Simulation summary

formula, symmetry, system, theory, remark, result, measured
TiVAu, P4/nmm, -, r2SCAN with spin–orbit coupling, -, V orbital magnetic moment (spin quantization axis along c) -0.016 μB; μ_orb of Ti (spins ∥ a) 0.000 μB; μ_orb of V (spins ∥ a) -0.014 μB, -
In7AlSb8, Pmm2, -3% uniaxial strain along [001], PBEsol, -, "near-Fermi-level density of states (DOS, window half-width ≈ 0.4 eV) 0.426 states/eV per atom; σ (uniaxial, tension positive) -3.351 GPa", -
monoclinic C10H8N2S2, P2_1/c, pressure: 6 GPa, MGGAC, -, electron band mass 0.96 m_e, -
GeSb4Se7, P-3m1, "Se vacancy, site 2d at 1/3 2/3 0.65, in the growth that favours it most", r2SCAN+rVV10 with HSE06 band edges, further charges may be stable, charge-state +2 formation energy (E_F at the VB maximum) 0.62 eV; charge-state 0 formation energy (E_F at the VB maximum) 1.12 eV, -
monoclinic C16H15N, P2_1, -, r2SCAN+rVV10, -, avg. Bader vol. (C) 10.9 Å^3; avg. Bader vol. (H) 6.7 Å^3; avg. Bader vol. (N) 13.4 Å^3, -
triclinic Gd2AsO5, P-1, -, r2SCAN, the magnetic order is undecided, maximum on-site magnetic moment 6.86 μB; magnetization 0.00 T; energy change from FM to the most stable non-FM ordering -3 meV per magnetic atom, -
rhombohedral Au2Ti3C2, R-3m, -, r2SCAN, -, volume 13.4 Å3/atom, -
monoclinic VRb3F6, C2/m, -, r2SCAN+U, has imaginary modes, most negative vibrational frequency of the lattice -30 cm⁻¹; upper limit of the phonon spectrum 557 cm⁻¹; highest zone-center longitudinal optical phonon frequency 557 cm⁻¹, -
orthorhombic Zr2Hf, Cmcm, -, r2SCAN, -, elastic stiffness C44 40.7 GPa; elastic stiffness C55 42.6 GPa; elastic stiffness C66 47.4 GPa, -
Sr, Im-3m, -0.75% biaxial strain in the (111) plane, WC, -, theoretical band-gap energy 0.00 eV, "unstrained Sr (fcc, Fm-3m): band gap = 0 eV (a metal, no gap)"
hexagonal PdY2As2, P6_3mc, "(11-20) facet, 6.4 Å thin film", PBEsol, -, E_vac − E_VBM 4.01 eV, -
tetragonal Cu8Rh, I4/mmm, -, r2SCAN, -, interband imaginary permittivity ε″ at 3 eV 9.8; interband imaginary permittivity ε″ at 5 eV 6.0, -